[r²SCAN] AgMnSnS4 in Imma: vibrational free energy F_vib at T = 50 K = 36 meV/atom, vibrational free energy F_vib at T = 100 K = 32 meV/atom, vibrational free energy F_vib at T = 200 K = 14 meV/atom, vibrational free energy F_vib at T = 298 K = -14 meV/atom, vibrational free energy F_vib at T = 600 K = -141 meV/atom, vibrational free energy F_vib at T = 1000 K = -369 meV/atom
[r²SCAN] ScCo3C in Pm-3m: vibrational free energy F_vib at T = 50 K = 52 meV/atom, vibrational free energy F_vib at T = 100 K = 50 meV/atom, vibrational free energy F_vib at T = 200 K = 38 meV/atom, vibrational free energy F_vib at T = 298 K = 17 meV/atom, vibrational free energy F_vib at T = 600 K = -85 meV/atom, vibrational free energy F_vib at T = 1000 K = -279 meV/atom